Calculated properties

We ran r²SCAN on TiV8W3 in P3m1 and found that its bulk elastic modulus is 225 GPa.
When ordered ZnSe0.25S0.75 in P-43m is calculated with r²SCAN, the position of the strongest Raman peak is 212 cm⁻¹, the percent area of the most intense Raman band is 44, the scattering efficiency of the strongest Raman-active phonon is 25 ×10⁻⁹ per cm per sr, the Raman scattering efficiency integrated over the whole spectrum is 57 ×10⁻⁹ per cm per sr and the average high-frequency dielectric constant ε∞ is 5.66.
We ran r2SCAN+rVV10 on AgGaTe2 in R3m and found that its stiffness matrix element C11 is 60.5 GPa, its stiffness matrix element C12 is 44.6 GPa, its stiffness matrix element C13 is 33.3 GPa, its stiffness matrix element C33 is 73.4 GPa, its stiffness matrix element C44 is 12.7 GPa and its stiffness matrix element C14 is -4.0 GPa.
When Ba3AlN3 in P-1 is calculated with HSE06, the formation energy E_f of the most favorable swap defect between two different elements is 2.60 eV.
When C14H19NO in Pc is calculated with r2SCAN+rVV10, the NN H–O separation is 1.00 Å, the NN H–N separation is 1.02 Å, the NN C–H separation is 1.08 Å and the shortest C–C distance is 1.33 Å.
When the MgO(100)/LaAsTe(101) heterojunction is calculated with r2SCAN+rVV10 with HSE06 band edges, the valence-band offset (MgO minus LaAsTe) is -3.19 eV and the conduction-band offset (MgO minus LaAsTe) is 3.05 eV.
When Cu(111) deposited on Ti-terminated CaTiO3(010) is calculated with r2SCAN+rVV10 (remark: this method failed a lab check: a work of adhesion's change between two substrates), the work of interfacial separation per unit area is 1.16 J m-2, the work of adhesion (limited to the metal's work of cohesion) is 1.16 J m-2 and the angle of contact is 112 deg.
We ran r²SCAN on Nb2Ru3Ge2 in R3m (at 600 K) and found that its median mean free path (MFP) of heat-conducting phonons is 13 nm, its median speed of heat-carrying phonons is 2.8 km/s and its median lifetime of the phonons responsible for heat conduction is 5.0 ps.